Calculated properties

[r2SCAN] MgSe8Zn7 (F-43m, No. 216), at 600 K: median phonon mean free path for heat conduction = 61 nm, thermal-conductivity-weighted median phonon group velocity = 2.0 km/s, median lifetime of the phonons responsible for heat conduction = 24 ps
[r2SCAN] Cu2MgCr4S8 (R-3m), at 300 K: median phonon mean free path for heat conduction = 26 nm, thermal-conductivity-weighted median phonon group velocity = 3.3 km/s, median lifetime of the phonons responsible for heat conduction = 6.7 ps
[r2SCAN] Sc4Zr3O12 (P-1), at 600 K: median phonon mean free path for heat conduction = 14 nm, thermal-conductivity-weighted median phonon group velocity = 4.4 km/s, median lifetime of the phonons responsible for heat conduction = 3.0 ps
[r2SCAN] hexagonal close-packed Ru, at 600 K: median phonon mean free path for heat conduction = 27 nm, thermal-conductivity-weighted median phonon group velocity = 2.6 km/s, median lifetime of the phonons responsible for heat conduction = 9.2 ps
[r2SCAN] Li4O5W (P-1, No. 2), at 300 K: median phonon mean free path for heat conduction = 18 nm, thermal-conductivity-weighted median phonon group velocity = 3.5 km/s, median lifetime of the phonons responsible for heat conduction = 5.0 ps
[r2SCAN+U] BaMnO6Te (P312, No. 149), at 600 K: median phonon mean free path for heat conduction = 11 nm, thermal-conductivity-weighted median phonon group velocity = 2.6 km/s, median lifetime of the phonons responsible for heat conduction = 5.0 ps
[r2SCAN] O6SrV2 (Pnma, No. 62), at 300 K: median phonon mean free path for heat conduction = 12 nm, thermal-conductivity-weighted median phonon group velocity = 2.7 km/s, median lifetime of the phonons responsible for heat conduction = 4.7 ps
[r2SCAN+rVV10] BaCl4Zn (Pnna, No. 52), at 300 K: median phonon mean free path for heat conduction = 8.5 nm, thermal-conductivity-weighted median phonon group velocity = 1.6 km/s, median lifetime of the phonons responsible for heat conduction = 5.1 ps